DFT results

At the r2SCAN+rVV10 level, CsRb2YCl6 (P21/c) shows a volume of the conventional unit cell of 686.2 Å³ and a number of atoms in the cell of 20.

At the r2SCAN level, LaBiMg6O9 (P-1) shows a volume of the conventional unit cell (Z = 2) of 400.2 Å³.